DFT results

FrNaO8Rb2Ru2 in P-3m1 by DFT (r2SCAN) → magnetic moment per formula unit 0.00 μB
CeRuSiH in P4/nmm by DFT (r2SCAN) → net magnetic moment 0.00 μB/formula unit